Computed values

* Al4Cu3AgTe8 (P1): HSE06 p-type Fermi surface complexity factor calculated with the HSE06 hybrid functional 1.0, HSE06 hole effective mass along the lightest direction 0.45 m_e, HSE06 hole effective mass along the heaviest direction 0.57 m_e, smallest HSE06 direct gap between the top two valence bands near the band edge 0.05 eV, assured valence-band Fermi surface complexity factor N_v*K* from HSE06 1.0, assured DOS mass m_d* for holes from HSE06 0.51 m_e